Calculated properties

CoKF₆ (R3̄m, no. 166)
functional: r2SCAN+U
magnetic moment per atom: 0.00 Bohr magnetons per atom

YAlO₃ (001) deposited on GeSe (001)
functional: r2SCAN+rVV10
work of separation per unit area: 0.692 J m-2
d_min (film–substrate): 1.89 Å
interface dipole: -0.170 eV

Cr₁₂GaBa₁₇S₃₆(11̄0) surface (P1, no. 1)
functional: DFT-r2SCAN
E_surf: 0.67 J m-2

TiCoPdGa (F-43m)
functional: DFT-r2SCAN
closest Co–Ga contact distance: 2.62 Å
closest Ti–Co contact distance: 2.62 Å
closest Ti–Pd contact distance: 2.62 Å

BaAuZn3 (I4mm)
functional: DFT-r2SCAN
bulk modulus B: 56 GPa

Pt₂Sr₇Na₃ (Cmmm, no. 65)
functional: DFT-r2SCAN
ε″ (interband, 0.5 eV): 50
ε″ (interband, 0.75 eV): 33
ε″ (interband, 1 eV): 27
ε″ (interband, 1.25 eV): 18
ε″ (interband, 1.5 eV): 11
ε″ (interband, 2 eV): 4.7

Ir₂Sc₃Si₄ (C2/m, no. 12)
functional: DFT-r2SCAN
absorption cross section per particle volume (C_abs/V) for a small sphere immersed in water, 400 to 700 nm: 14 μm²/μm³
absorption cross section per particle volume (C_abs/V) for a small sphere immersed in water, 700 to 1350 nm: 5.7 μm²/μm³

Ta2VO6 (P42/mnm)
functional: PBEsol+DMFT
remark: not the ground state
largest paramagnetic-state d-shell local moment at long times: 2.894 μ_B
maximum instantaneous local moment of a d shell: 2.995 μ_B

antifluorite disodium telluride, T = 300 K
functional: r2SCAN+rVV10
κL: 4.4 W m⁻¹ K⁻¹
isotopically pure lattice thermal conductivity: 4.4 W m⁻¹ K⁻¹
lattice thermal conductivity at a grain size of 100 nm: 2.7 W m⁻¹ K⁻¹
lattice thermal diffusivity: 3.4 mm²/s
volumetric heat capacity at constant volume: 1.27 MJ/(m³ K)
anharmonic phonon line width in % of frequency (heat-capacity-weighted average): 2.0

Ga₂Zn₂LaCa₂ (R3̄m, no. 166)
functional: DFT-r2SCAN
electric field gradient Vzz at Ga: 5.39 ×10²¹ V/m²
Ga-site field-gradient asymmetry parameter: 0.00
Ga quadrupolar coupling constant CQ (absolute value): 22.3 MHz
frequency of the uppermost Ga NQR line: 11.1 MHz

SrBa₃Ge₂Se₈ (Pm, no. 6)
functional: DFT-r2SCAN
remark: doubtful
electron effective mass m*: 0.48 m0

VGaFe₂O₆ (Pna2₁, no. 33)
functional: r2SCAN+U
mass density: 5.15 g/cm³
decomposition energy (negative if stable): 7 meV atom⁻¹

PdPt₄Fe(110) surface (P4/mmm, no. 123), 5.8 Å thick
functional: DFT-r2SCAN
E_surf: 2.10 J m-2

OsCo₁₆Mn₇Si₈ (Fm3̄m, no. 225)
functional: DFT-r2SCAN
mass density: 8.18 g/cm³
decomposition energy (negative if stable): 23 meV atom⁻¹
E_coh: 4.91 eV per atom
density of states at the Fermi energy: 0.26 per eV per atom

Ca₅B₃O₉F (Cm, no. 8), under uniaxial strain of -1.5% in the [010] direction
functional: DFT-PBEsol
strain energy: 1.101 meV atom⁻¹
σ (uniaxial, tension positive): -1.878 GPa

CaYSi4 (I-4m2)
functional: DFT-r2SCAN
mean Bader basin volume V_Bader of Ca: 13.6 Å3
mean Bader basin volume V_Bader of Y: 16.4 Å3
mean Bader basin volume V_Bader of Si: 22.5 Å3

ZrCo2B2 (I4/mmm), (001) surface
functional: DFT-r2SCAN
remark: on the B side of (001), with the saddle 0.30 eV below the gas
ΔE‡_diss from NH₃(g) (r²SCAN): 0.00 eV

NiPtRu₂N (P4/mmm, no. 123), at p = 10 GPa
functional: DFT-r2SCAN
N(E) within ~0.2 eV of EF: 1.151 states/eV per atom
Hill-averaged shear modulus GH: 117.0 GPa
modulus of elasticity (Hill average): 314.0 GPa
second-order elastic constant C11: 573.5 GPa
second-order elastic constant C12: 237.4 GPa
second-order elastic constant C13: 231.5 GPa

CrCu₂K₂Te₄ (C2/m, no. 12)
functional: r2SCAN+rVV10
Cu 3d projected DOS at the Fermi level (states/eV per Cu atom): 0.25
Cr 3d projected DOS at the Fermi level (states/eV per Cr atom): 0.075
Te 5s projected DOS at the Fermi level (states/eV per Te atom): 0.004
Te 5p projected DOS at the Fermi level (states/eV per Te atom): 0.43

MoLiO₃ (R3c, no. 161)
functional: DFT-r2SCAN
633 nm reflectivity contrast between light polarizations: 45 points
mean imaginary relative permittivity ε″ due to interband transitions in the 800–2500 nm range: 2.6
spectrally averaged (700–1350 nm) volume-normalised absorption of a small nanosphere in water: 31.1 μm² per μm³
spectrally averaged (400–700 nm) volume-normalised absorption of a small nanosphere in water: 12.8 μm² per μm³

CdSeO4 (Pmn21)
functional: DFT-r2SCAN
lowest zone-center optical phonon frequency (negative if imaginary): 65.29 cm-1
orientation-averaged phonon thermal conductivity at 300 K: 1.782 W m⁻¹ K⁻¹
mean phonon thermal conductivity κph at 300 K, excluding phonon-isotope scattering: 1.788 W m⁻¹ K⁻¹

Ta2HfC3 (Immm), on the lattice of Ta2TiC3
functional: SG4
N(E) within ~0.2 eV of EF: 0.258 states/eV per atom

usovite-type Fe₂CoCaBa₂F₁₄
functional: r2SCAN+U
electric field gradient Vzz at Fe: -2.82 ×10²¹ V/m²
Fe-site field-gradient asymmetry parameter: 0.76

SnScAgSe₄ (Imma, no. 74)
functional: r2SCAN+rVV10
mean vibrational frequency: 138 cm-1
TD derived from the average phonon frequency: 264 K
width of the widest forbidden frequency range between phonon bands: 0 cm-1
zero-point vibrational energy (ZPVE): 25.6 meV atom⁻¹
constant-volume specific heat (Cv, 298 K): 0.284 J/(g K)

CoScC₂ (Amm2, no. 38)
functional: DFT-r2SCAN
E_form: -0.35 eV per atom

La2PtAl3 (R-3m), Sn substituting for Al, 1 in 12
functional: TM
N(E) within ~0.4 eV of EF: 0.599 states/eV per atom

Hf2NbSe6 (R-3)
functional: HSE06+D3(BJ)
lowest zone-center optical phonon frequency (negative if imaginary): 74.55 cm-1

Ag₄₂Rb₅ (P3̄, no. 147)
functional: r2SCAN+rVV10
mass density: 7.17 g/cm³
decomposition energy (negative if stable): 23 meV atom⁻¹
E_coh: 2.90 eV per atom
density of states at the Fermi energy: 0.27 per eV per atom

Sc2Cd (P63/mmc)
functional: DFT (LDA)
E_form: -0.24 eV per atom

CuNi₅ (P4/mmm, no. 123)
functional: DFT-r2SCAN
real part of the relative permittivity at 633 nm: -14
imaginary part of the dielectric function at 633 nm: 20

Np₂KRb₂O₇ (P1̄, no. 2)
functional: r2SCAN+U
magnetic moment per atom: 0.00 Bohr magnetons per atom

Ga₅Sr₃ (Cmcm, no. 63)
functional: DFT-r2SCAN
colour parameter L*: 79
a*: 0.00
CIELAB b* (+ yellow, − blue): -6
chroma in the CIE L*a*b* colour space: 6